First-principles data

Within DFT-r2SCAN, orthorhombic ordered PbS0.25Se0.5Te0.25 (F222) (ε_biax = +1.5% in the (110) plane) is found to have a longest distance from S to its first shell of neighbours of 3.129 Å and a strain normal to the (110) plane of -1.092 %.